Simulation summary

At the DFT-r2SCAN level, Tl2Ca2PuO6 (C2/m) shows a minimum plutonium–oxygen bond distance d_min of 2.04 Å, a minimum calcium–oxygen bond distance d_min of 2.36 Å and a minimum thallium–oxygen bond distance d_min of 2.73 Å.